Computed values

formula, symmetry, case, method, remark, specific surface energy [J/m^2]
F6Li2Nb, No. 162, "(10-11) surface, top layer F, then F and Li", r²SCAN, -, 0.4
Hf5K4O12, No. 164, (10-12) surface, r²SCAN, -, 1.1
defect chalcopyrite CdGa2S4, I-4, (211) surface, r2SCAN+rVV10, -, 0.7
Co2La2Mg, No. 65, (061) surface, r²SCAN, -, 0.9
Bi4S9Sb2, No. 15, (11-2) surface, r2SCAN+rVV10, -, 0.2
AuPt2, No. 164, (01-12) surface, RPBE, -, 1.0
Ba2SrPd, Immm, "(010) surface, 6.1 Å film", HSE06, doubtful: it includes the strain energy of another functional's geometry, 0.3
GdScO3, Pnma, (021) surface, r²SCAN, -, 1.6
Ca3Pd2, R-3, "(10-11) surface, ending in Pd over Ca", r²SCAN, -, 0.7
CHf2Tl MAX phase, -, (0001) surface, r²SCAN, -, 1.8
AlAs3AuCdLi3, No. 20, (011) surface, r²SCAN, -, 0.5
Bi11CGdO30S5, No. 1, (1-10) surface, r²SCAN, -, 0.4
CuLiO2, No. 12, (100) surface, r2SCAN+U+rVV10, -, 0.3
AlMn9Nb3Sc2, No. 5, (100) surface, r²SCAN, -, 1.8
Li2CaI4, Cmmm, (201) surface, r2SCAN+rVV10, -, 0.2
CrFe4Mn3Ti3Zr, No. 6, (101) surface, r²SCAN, -, 2.5
CoIrV6, No. 200, (110) surface, r²SCAN, -, 3.2
Ag2InMg2, No. 15, "(20-1) surface, top layer Mg, then Ag2In", r²SCAN, -, 0.8
Zr4SnB2N2, P63mc, (10-11) surface, PBEsol, -, 2.2
Cr4CH2, Pbam, (130) surface, r²SCAN, -, 1.6
LaMo2O8Tl, No. 82, (123) surface, r²SCAN, perhaps lowered by a distortion, 0.4
NSbZr3, No. 63, (010) surface, r²SCAN, -, 1.3
YAgSe2, P212121, "(010) surface, ending in Se over Se and YAg", r²SCAN, -, 0.6
Zr4GaSnC2, P-6m2, "(11-20) surface, 8.3 Å film", HSE12s, doubtful: it includes the strain energy of another functional's geometry, 2.1
La2Ir2O7, Fd-3m, (331) surface, PBEsol, -, 1.2
SrAl2As2O7, R-3c, (0001) surface, r²SCAN, -, 0.8
Ag2InY, No. 225, "(110) surface, 4.9 Å thick layer", LDA, doubtful: it includes the strain energy of another functional's geometry, 1.3
Se4Sn3Sr, No. 6, (111) surface, r²SCAN, -, 0.3
Ni7Zr2, No. 12, "(001) surface, 17.9 Å thick layer", EAM (force field), -, 2.0
HgPb2S3, No. 12, "(100) surface, 12.0 Å thick layer", LDA, doubtful: it includes the strain energy of another functional's geometry, 0.4
BaO3Ta, No. 221, (310) surface, r2SCAN+rVV10, -, 1.5
BiCu3Ni4O12, No. 204, (321) surface, r²SCAN, -, 1.3